Within PBEsol, a (001)-oriented film of LaBiO4 (around 10 Å in thickness, indices relative to the ordered structure's axes, outermost O exchanged for Se) is found to have a conduction band minimum below the vacuum level of 5.51 eV. β-Na2ThF6(10-10) surface (5.2-Å-thick slab) was studied in r2SCAN+SOC, where its conduction band minimum below the vacuum level equals 0.92 eV.